A complex of a substitutional phosphorus impurity and interstitial fluorine in germanium (Ge) was studied in HSE (remark: shallow levels aren't counted), where its most favorable charge state for all E_F from VBM to CBM equals 0 e.

Within r²SCAN, SrMgTiPt2 (I-4m2) is found to have an absorptive part of the interband relative permittivity at 3 eV of 9.5 and an absorptive part of the interband relative permittivity at 5 eV of 7.2.